Calculated properties

- Ba₅Sn₄ [C2/m]: r2SCAN elastic tensor component C11 38.2 GPa, elastic tensor component C12 21.7 GPa, elastic tensor component C13 15.6 GPa, elastic tensor component C22 56.6 GPa, elastic tensor component C23 17.4 GPa, elastic tensor component C33 47.3 GPa